## CaHgO2 (#194)
DFT (PBEsol) results
harmonic mean of the directional hole effective masses: 1.171 m_e
VRH shear modulus G: 18.20 GPa
Hill-averaged Young's modulus: 50.51 GPa
stiffness matrix element C11: 95.77 GPa
stiffness matrix element C12: 38.60 GPa

## ordered Sn0.25Ge0.75S0.5Se0.5 (#160)
DFT-LDA results
lowest zone-centre optic mode frequency (negative when imaginary): 55.62 cm-1